First-principles data

At the r2SCAN+U level, a neutral Ni vacancy in NiV2O6 (P-1) (site 2i at 0.01 0.01 0.67, Ni-rich) shows a change in total magnetic moment of -2 μB.
According to r2SCAN+U, a neutral O vacancy in double perovskite Ba2NiWO6 (in the oxygen-rich limit) has a change in total magnetic moment of 0.0 μB.